Calculated properties

PBEsol run on monoclinic SnHg4Se2Te3 (Cm, #8) finished: Hg-site bond length averaged over the 6 nearest neighbours = 3.117 Å